Computed values

compound  space group  case  method  result
monoclinic GaAl2N3  #8  (101)-oriented surface  HSE06, as a correction to r²SCAN+rVV10  E_vac − E_VBM (HSE06) 6.57 eV; electron affinity χ of the lowest-energy surface calculated with HSE06 1.85 eV
orthorhombic Zn3WN4  #31  (010)-oriented surface, atoms: as cut  HSE06, as a correction to r²SCAN+rVV10  E_vac − E_VBM (HSE06) 5.47 eV; surface HSE06 electron affinity 1.60 eV
rhombohedral CdInSbTe  #160  (01-18)-oriented surface  HSE06, as a correction to r²SCAN+rVV10  E_vac − E_VBM (HSE06) 5.13 eV; electron affinity χ of the lowest-energy surface calculated with HSE06 4.13 eV